DFT results

According to DFT (r2SCAN), YFe2SiP (I4mm, no. 107) has an elastic shear modulus of 86.5 GPa, a Young modulus of 208 GPa, a Poisson's ratio ν of 0.21, a D_calc of 5.83 g/cm³, a bulk modulus under hydrostatic loading of 117 GPa and an elastic anisotropy (universal index) of 0.30.
At the r²SCAN + spin-orbit coupling level, Ag2TiTeO6 (R3, no. 146) (remark: The undoped crystal's own electrons and holes change the coefficient by 10 μV/K or more up to 10¹⁸ per cm³ at 900 K, and the second set's often at heavier doping and lower temperature too. Those values hang on the gap, and on giving electrons and holes the same relaxation time. r2SCAN usually makes a gap too narrow. HSE06 gives these bands a gap of 2.41 eV) shows an intrinsic σ/τ at 900 K of 0.0073 ×10¹⁸ per Ω m s.
According to hybrid DFT (HSE06), a pair made of Mn in an interstitial position and an Au substitutional in diamond cubic Si (Fd-3m, no. 227) has an association energy (Fermi energy at the valence band edge, positive = bound) of 0.83 eV, an association energy (Fermi energy at mid-gap, positive = bound) of 1.54 eV, an association energy (Fermi energy at the conduction band edge, positive = bound) of 1.79 eV and an association energy (neutral pair from neutral constituents, positive = bound) of 1.92 eV.
At the DFT (r2SCAN) level, Y3Zn2Al (P-3m1) (remark: metallic, and in good metals electrons carry most of the heat) shows a Pugh ratio (K/G) of 1.56, a longitudinal sound velocity vL of 4.89 km/s, a shear sound velocity of 2.87 km/s, a vm of 3.18 km/s, a θD of 333 K and a minimum lattice contribution to the thermal conductivity of 0.73 W m-1 K-1.
According to DFT (r2SCAN), the (010) surface of Zr6FeCo5 (Cmmm) (6.7 Å film) has an E_vac − EF of 3.97 eV.
According to DFT (r2SCAN), VNi5Zn2 (I4/mmm, no. 139) has a Vzz(V) of -0.43 ×10²¹ V/m², a V-site field-gradient asymmetry parameter of 0.00, an abs(CQ) for V of 0.537 MHz, a position of the highest-frequency peak in the vanadium NQR spectrum of 0.115 MHz, a Vzz(Zn) of -2.50 ×10²¹ V/m² and a Zn-site field-gradient asymmetry parameter of 0.00.
According to v2-sregTM, MnPd5As (P4/mmm, no. 123) ((001) plane strained biaxially by -3%, remaining dimensions unchanged) (remark: not the ground state) has a magnetic moment per atom of 0.00 μ_B/atom.
According to DFT (r2SCAN), V2MnIr2CuGa2 (P-4m2, no. 115) (remark: metallic, and in good metals electrons carry most of the heat) has a Pugh ratio (K/G) of 5.51, a longitudinal sound velocity vL of 4.66 km/s, a shear sound velocity of 1.78 km/s, a vm of 2.02 km/s, a θD of 253 K and a minimum lattice contribution to the thermal conductivity of 0.81 W m-1 K-1.
At the DFT (r2SCAN) level, Sr2Ca3Mg2 (Cmmm) shows a D_calc of 2.02 g/cm³.
According to DFT (r2SCAN), ordered In0.5Al0.25Ga0.25Te (Cm, no. 8) (remark: doubtful: it includes the strain energy of another functional's geometry) has a formation energy of -0.37 eV/atom.
At the the study of adsorption in the RPA (on RPBE's orbitals and structures) level, the (001) surface of MoPd7 (I4/mmm) shows a RPA energy of atop CO relative to its most stable non-atop site of 0.31 eV and a RPA energy of H at the top site relative to its most stable non-top site of 0.67 eV.
According to HSE06+D3, Zr3SeS5 (R3) (+0.5% biaxial strain in the (0001) plane) (remark: without LO-TO splitting) has an ω_max(Γ) of 330 1/cm.